crystal & symmetry & system & functional & remark & result \\
\hline
Sn$_{2}$Zn$_{2}$As$_{3}$N & No. 5 & - & r2SCAN & - & compression modulus 75 GPa \\
CsKCd2SPo2 & Cm & +3.6% biaxial strain in the (001) plane, other dimensions held & PBEsol & - & lowest ω$_{opt}$(Γ) (< 0 if imaginary) 34.05 cm^-1 \\
SnCe$_{3}$ & No. 221 & - & r2SCAN & - & volume scaling exponent of the magnetic moment 1.81; bulk modulus 38.3 GPa \\
K2AgGaF6 & Fm-3m & - & r2SCAN with spin–orbit coupling & - & valence-band spin splitting 0.00 meV; valence-band spin-splitting strength α$_{v}$ 0.00 eV Å; energy separation of the spin-split conduction bands 0.00 meV; linear spin-splitting coefficient of the conduction band 0.00 eV Å \\
W$_{3}$Ta$_{2}$ & No. 166 & (10$\bar{1}$1)-oriented surface, film 15.0 angstroms in thickness & r2SCAN & - & average distance from each atom to its closest neighbor 2.705 Å; vertical distance between the film's topmost and bottommost nuclei 14.06 Å; separation of the closest pair of atoms 2.637 Å \\
Pd$_{2}$MgSi$_{2}$ & No. 69 & - & r2SCAN & - & 450 nm reflectance 55 %; 550 nm reflectance 66 %; 633 nm reflectance 64 %; 650 nm reflectance 62 % \\
Hf2AsN & R3m & - & r2SCAN & - & d$_{NN}$(Hf–N) 2.24 Å; d$_{NN}$(Hf–As) 2.68 Å \\
YV4Fe8 & I4/mmm & - & r2SCAN & - & net spin moment 0.85 μ_B/atom \\
tungsten diphosphide (021) on a La$_{2}$Pd$_{2}$O$_{5}$(111) substrate & - & - & r2SCAN+rVV10 & this method failed a lab check: work of separation & work of separation 2.28 J/m^2 \\
CuRaSi$_{2}$O$_{6}$ & No. 139 & - & r2SCAN+U & - & abs(m$_{spin}$) on Cu (SOC) 0.70 Bohr magnetons \\
BiBr3 & C2/m & - & r2SCAN+rVV10 & - & in-plane m$_{e}$* 0.52 m_0; electron density-of-states effective mass 0.91 m_0; N$_{C}$ (300 K) 2.2e+19 cm^-3; energy distance from the lowest conduction band to the next 0.59 eV; m$_{h}$ 2.0 m_0; in-plane m$_{h}$* 2.4 m_0 \\
barium cerate (101) on a silicon(100) substrate & - & - & r2SCAN+rVV10 & - & minimum distance across the interface d$_{min}$ 1.66 Å; interface dipole -2.74 eV \\
PtRh$_{2}$Sc$_{5}$ & No. 140 & - & r2SCAN & - & ω$_{p}$ 2.28 eV; √⟨v_F²⟩ 2.03 ×10⁵ m/s; interconnect figure of merit ρλ 21.2 ×10⁻¹⁶ Ω m²; plasma frequency along the direction where it is lowest 1.78 eV; maximum plasma energy ħω_p 2.49 eV; ρ × λ (best axis) 18.1 ×10⁻¹⁶ Ω m² \\
InGdTe$_{2}$ & No. 166 & - & r2SCAN+rVV10 & - & Te 5s orbital occupancy per atom 1.7; centre of gravity of the occupied Te 5s states with respect to the top of the valence band -11.78 eV; Te 5p orbital occupancy per atom 4.5; centre of gravity of the occupied Te 5p states with respect to the top of the valence band -3.31 eV \\
2-MnP$_{4}$ & - & - & r2SCAN & - & implicit (volume expansion) part of the temperature derivative of the energy gap at room temperature -0.04 meV/K; ΔE$_{g}$ from zero-point lattice expansion -11 meV; thermal expansion contribution to the band gap renormalization at room temperature (including zero-point expansion) -17 meV \\
AgNa$_{3}$K$_{4}$Cl$_{8}$ & No. 166 & - & r2SCAN with spin–orbit coupling & - & valence-band spin splitting 0.00 meV; valence-band spin-splitting strength α$_{v}$ 0.00 eV Å; energy separation of the spin-split conduction bands 0.00 meV; linear spin-splitting coefficient of the conduction band 0.00 eV Å \\